Simulation summary

Task: estimate the r2SCAN result for Ba$_7$Ge(BO$_3$)$_6$ in R$\bar{3}$.
Answer: C$_V$ at 50 K 138 J/(mol K), C$_V$ at 100 K 288 J/(mol K), C$_V$ at 200 K 454 J/(mol K), C$_V$ at 298 K 550 J/(mol K), C$_V$ at 600 K 694 J/(mol K) and C$_V$ at 1000 K 755 J/(mol K)

Q: What does r²SCAN+rVV10 give for Cs$_3$RhO$_3$ in Cmcm?
A: The C$_V$ at 50 K is 76.3 J/(mol K), the C$_V$ at 100 K is 114.8 J/(mol K), the C$_V$ at 200 K is 142.1 J/(mol K), the C$_V$ at 298 K is 154.7 J/(mol K), the C$_V$ at 600 K is 168.0 J/(mol K) and the C$_V$ at 1000 K is 172.2 J/(mol K).

Task: estimate the r2SCAN result for ordered Rb$_{0.375}$K$_{0.625}$H in R$\bar{3}$m.
Answer: C$_V$ at 50 K 15.6 J/(mol K), C$_V$ at 100 K 22.6 J/(mol K), C$_V$ at 200 K 31.2 J/(mol K), C$_V$ at 298 K 38.0 J/(mol K), C$_V$ at 600 K 46.0 J/(mol K) and C$_V$ at 1000 K 48.4 J/(mol K)

Task: estimate the r²SCAN+rVV10 result for Al(OH)$_2$Cl·2H$_2$O in C2/c.
Answer: C$_V$ at 50 K 25 J/(mol K), C$_V$ at 100 K 60 J/(mol K), C$_V$ at 200 K 120 J/(mol K), C$_V$ at 298 K 160 J/(mol K), C$_V$ at 600 K 214 J/(mol K) and C$_V$ at 1000 K 241 J/(mol K)

Q: What does r2SCAN give for Ba$_2$Sr(BO$_3$)$_2$ in R$\bar{3}$m?
A: The C$_V$ at 50 K is 52 J/(mol K), the C$_V$ at 100 K is 110 J/(mol K), the C$_V$ at 200 K is 165 J/(mol K), the C$_V$ at 298 K is 195 J/(mol K), the C$_V$ at 600 K is 241 J/(mol K) and the C$_V$ at 1000 K is 261 J/(mol K).

Q: What does r²SCAN+rVV10 give for NaSmSe$_2$ in R$\bar{3}$m?
A: The C$_V$ at 50 K is 38.0 J/(mol K), the C$_V$ at 100 K is 74.4 J/(mol K), the C$_V$ at 200 K is 92.4 J/(mol K), the C$_V$ at 298 K is 96.4 J/(mol K), the C$_V$ at 600 K is 98.8 J/(mol K) and the C$_V$ at 1000 K is 99.6 J/(mol K).

Q: What does r²SCAN+rVV10 give for ordered MgTe$_{0.2}$Se$_{0.8}$ in I$\bar{4}$m2?
A: The C$_V$ at 50 K is 15.0 J/(mol K), the C$_V$ at 100 K is 28.8 J/(mol K), the C$_V$ at 200 K is 42.0 J/(mol K), the C$_V$ at 298 K is 46.0 J/(mol K), the C$_V$ at 600 K is 48.8 J/(mol K) and the C$_V$ at 1000 K is 49.6 J/(mol K).

Task: estimate the r2SCAN result for Ni$_3$Pt in I4/mmm.
Answer: C$_V$ at 50 K 22.4 J/(mol K), C$_V$ at 100 K 59.2 J/(mol K), C$_V$ at 200 K 86.4 J/(mol K), C$_V$ at 298 K 93.2 J/(mol K), C$_V$ at 600 K 98.0 J/(mol K) and C$_V$ at 1000 K 99.2 J/(mol K)

Task: estimate the r²SCAN+U result for NiCrF6 in R-3.
Answer: C$_V$ at 50 K 23.2 J/(mol K), C$_V$ at 100 K 69.6 J/(mol K), C$_V$ at 200 K 131.2 J/(mol K), C$_V$ at 298 K 160.8 J/(mol K), C$_V$ at 600 K 188.0 J/(mol K) and C$_V$ at 1000 K 195.2 J/(mol K)

Task: estimate the r²SCAN+U result for ordered Ba$_2$FeW$_{0.5}$Mo$_{0.5}$O$_6$ in C2.
Answer: C$_V$ at 50 K 43 J/(mol K), C$_V$ at 100 K 102 J/(mol K), C$_V$ at 200 K 171 J/(mol K), C$_V$ at 298 K 204 J/(mol K), C$_V$ at 600 K 235 J/(mol K) and C$_V$ at 1000 K 244 J/(mol K)

Task: estimate the r2SCAN result for YAg2InO4 in P-3m1.
Answer: C$_V$ at 50 K 48.0 J/(mol K), C$_V$ at 100 K 85.6 J/(mol K), C$_V$ at 200 K 139.2 J/(mol K), C$_V$ at 298 K 165.6 J/(mol K), C$_V$ at 600 K 189.6 J/(mol K) and C$_V$ at 1000 K 196.0 J/(mol K)

Task: estimate the r2SCAN result for Ba3Hf2TiO9 in P-3m1.
Answer: C$_V$ at 50 K 63 J/(mol K), C$_V$ at 100 K 154 J/(mol K), C$_V$ at 200 K 261 J/(mol K), C$_V$ at 298 K 309 J/(mol K), C$_V$ at 600 K 354 J/(mol K) and C$_V$ at 1000 K 368 J/(mol K)